Simulation summary

When amorphous CoZrB alloy (atomic ratio Co:Zr:B = 69:13:18) is calculated with DFT (r2SCAN) (remark: a learned potential made the glass), the vibrational entropy at 300 K is 3.25 k_B per atom and the energy of zero-point motion is 45.5 meV per atom.
We ran r²SCAN+rVV10 on amorphous Ga30In29Sn29Zn12 oxide (remark: a learned potential made the glass) and found that its vibrational entropy at 300 K is 2.50 k_B per atom and its energy of zero-point motion is 65.8 meV per atom.
We ran DFT (r2SCAN) on Fe2Rh2Pt5 [Fmmm, #69] and found that its energy above hull (E_hull) is 27 meV per atom, its atomization energy per atom is 5.63 eV per atom, its D(EF) is 0.69 per eV per atom, its bare electronic specific heat coefficient γ is 14.58 mJ/(mol K²), its mass per unit volume is 16.53 g/cm^3 and its SOC-corrected formation energy is -0.214 eV per atom.
We ran DFT (r2SCAN) on K2Cu3US5 [Cmcm, #63] and found that its S_vib at 50 K is 45 J/(mol K), its S_vib at 100 K is 135 J/(mol K), its S_vib at 200 K is 280 J/(mol K), its S_vib at 298 K is 381 J/(mol K), its S_vib at 600 K is 565 J/(mol K) and its S_vib at 1000 K is 704 J/(mol K).